First-principles data

When trigonal Sr3Al2WO9 (P-3m1) (600 K) is calculated with r2SCAN meta-GGA, the cutoff frequency for 50% of the phonon heat transport in 100 nm grains is 112 cm^-1 and the cutoff frequency for 90% of the phonon heat transport in 100 nm grains is 389 cm^-1.

We ran r²SCAN+rVV10 on HgCd3S4 (P-43m) (at 300 K) and found that its cutoff frequency for 50% of the phonon heat transport in 100 nm grains is 53 cm^-1 and its cutoff frequency for 90% of the phonon heat transport in 100 nm grains is 119 cm^-1.

We ran r2SCAN meta-GGA on rhombohedral Al3CrS6 (R3) (600 K) and found that its cutoff frequency for 50% of the phonon heat transport in 100 nm grains is 96 cm^-1 and its cutoff frequency for 90% of the phonon heat transport in 100 nm grains is 240 cm^-1.

When monoclinic Ca2VN3 (C2/c) (600 K) is calculated with r2SCAN meta-GGA, the cutoff frequency for 50% of the phonon heat transport in 100 nm grains is 93 cm^-1 and the cutoff frequency for 90% of the phonon heat transport in 100 nm grains is 397 cm^-1.